Computed values

r2SCAN+rVV10 shifted to the HSE06 gap predicts that Ca5MgSe6 in C2/m has a long-wavelength index of refraction of 2.28, an ε_∞ of 5.19, a refractive index n (λ = 589 nm) of 2.39, a long-wavelength birefringence of 0.000, a 589 nm birefringence of 0.000 and an Abbe no. of 16.